BaPd2InSi [P4/nmm] by DFT (r2SCAN) -> unscreened Drude ħω_p 4.28 eV, smallest principal Drude plasma energy ħω_p 3.46 eV, lowest bulk plasmon energy 11.97 eV, plasmonic quality factor −ε1/ε2 at 633 nm 0.52, fraction of incident sunlight absorbed by an opaque specimen 35 %, luminous transmittance of a 10 nm thick film 40 %
NbMnFe4 [F-43m] by DFT (r2SCAN) -> unscreened Drude ħω_p 3.03 eV, lowest bulk plasmon energy 9.56 eV, plasmonic quality factor −ε1/ε2 at 633 nm 0.02, fraction of incident sunlight absorbed by an opaque specimen 40 %, luminous transmittance of a 10 nm thick film 17 %, average interband contribution to Im(ε) in the 800–2500 nm range 45
LaYPd2Ga2 [P-3m1] by DFT (r2SCAN) -> unscreened Drude ħω_p 4.21 eV, smallest principal Drude plasma energy ħω_p 3.98 eV, lowest bulk plasmon energy 12.53 eV, plasmonic quality factor −ε1/ε2 at 633 nm 0.48, fraction of incident sunlight absorbed by an opaque specimen 40 %, luminous transmittance of a 10 nm thick film 43 %
SrMg5Ga2 [Immm] by DFT (r2SCAN) -> unscreened Drude ħω_p 4.55 eV, smallest principal Drude plasma energy ħω_p 4.44 eV, lowest bulk plasmon energy 11.37 eV, plasmonic quality factor −ε1/ε2 at 633 nm 0.31, fraction of incident sunlight absorbed by an opaque specimen 36 %, luminous transmittance of a 10 nm thick film 18 %
Sc4SbSe2 [Cmcm] by DFT (r2SCAN) -> unscreened Drude ħω_p 2.13 eV, smallest principal Drude plasma energy ħω_p 1.79 eV, lowest bulk plasmon energy 16.88 eV, plasmonic quality factor −ε1/ε2 at 633 nm 0.03, fraction of incident sunlight absorbed by an opaque specimen 52 %, luminous transmittance of a 10 nm thick film 42 %
Ca3Au8Bi [R3m] by DFT (r2SCAN) -> unscreened Drude ħω_p 3.01 eV, smallest principal Drude plasma energy ħω_p 2.20 eV, lowest bulk plasmon energy 9.35 eV, plasmonic quality factor −ε1/ε2 at 633 nm 0.51, fraction of incident sunlight absorbed by an opaque specimen 36 %, luminous transmittance of a 10 nm thick film 29 %
CeOs2Si2 [I4/mmm] by DFT (r2SCAN) -> unscreened Drude ħω_p 3.30 eV, smallest principal Drude plasma energy ħω_p 2.91 eV, lowest bulk plasmon energy 17.48 eV, fraction of incident sunlight absorbed by an opaque specimen 48 %, luminous transmittance of a 10 nm thick film 32 %, width of the hyperbolic region 0.00 eV
LiRuO2 [Pnnm] by DFT (r2SCAN) -> unscreened Drude ħω_p 3.73 eV, smallest principal Drude plasma energy ħω_p 2.27 eV, lowest bulk plasmon energy 9.93 eV, fraction of incident sunlight absorbed by an opaque specimen 52 %, luminous transmittance of a 10 nm thick film 41 %, width of the hyperbolic region 0.85 eV
CaRh3Sn2 [P6mm] by DFT (r2SCAN) -> unscreened Drude ħω_p 5.06 eV, smallest principal Drude plasma energy ħω_p 3.13 eV, lowest bulk plasmon energy 11.09 eV, plasmonic quality factor −ε1/ε2 at 633 nm 0.67, fraction of incident sunlight absorbed by an opaque specimen 42 %, luminous transmittance of a 10 nm thick film 40 %
Cu2ZrGe [Cmcm] by DFT (r2SCAN) -> unscreened Drude ħω_p 3.33 eV, smallest principal Drude plasma energy ħω_p 2.89 eV, lowest bulk plasmon energy 16.44 eV, fraction of incident sunlight absorbed by an opaque specimen 46 %, luminous transmittance of a 10 nm thick film 20 %, width of the hyperbolic region 0.00 eV
LaAuCd2 [Cmcm] by DFT (r2SCAN) -> unscreened Drude ħω_p 3.54 eV, smallest principal Drude plasma energy ħω_p 3.19 eV, lowest bulk plasmon energy 8.81 eV, plasmonic quality factor −ε1/ε2 at 633 nm 0.16, fraction of incident sunlight absorbed by an opaque specimen 40 %, luminous transmittance of a 10 nm thick film 21 %
CoPdP [P4/nmm] by DFT (r2SCAN) -> unscreened Drude ħω_p 2.54 eV, fraction of incident sunlight absorbed by an opaque specimen 49 %, luminous transmittance of a 10 nm thick film 28 %, average interband contribution to Im(ε) in the 800–2500 nm range 32
Ca4YPt5 [P4/mmm] by DFT (r2SCAN) -> unscreened Drude ħω_p 4.74 eV, smallest principal Drude plasma energy ħω_p 4.45 eV, lowest bulk plasmon energy 10.65 eV, plasmonic quality factor −ε1/ε2 at 633 nm 1.1, fraction of incident sunlight absorbed by an opaque specimen 33 %, luminous transmittance of a 10 nm thick film 36 %
MgGa3Sn [Pmmn] by DFT (r2SCAN) -> unscreened Drude ħω_p 6.97 eV, smallest principal Drude plasma energy ħω_p 6.74 eV, lowest bulk plasmon energy 13.38 eV, plasmonic quality factor −ε1/ε2 at 633 nm 0.94, fraction of incident sunlight absorbed by an opaque specimen 19 %, luminous transmittance of a 10 nm thick film 10 %
YZn3 [Pnma] by DFT (r2SCAN) -> unscreened Drude ħω_p 3.78 eV, smallest principal Drude plasma energy ħω_p 3.21 eV, lowest bulk plasmon energy 13.34 eV, plasmonic quality factor −ε1/ε2 at 633 nm 0.08, fraction of incident sunlight absorbed by an opaque specimen 40 %, luminous transmittance of a 10 nm thick film 23 %
Cr2Co3Ir3 [P-6m2] by DFT (r2SCAN) -> unscreened Drude ħω_p 4.01 eV, plasmonic quality factor −ε1/ε2 at 633 nm 0.02, fraction of incident sunlight absorbed by an opaque specimen 34 %, luminous transmittance of a 10 nm thick film 9 %, width of the hyperbolic region 0.00 eV, average interband contribution to Im(ε) in the 800–2500 nm range 47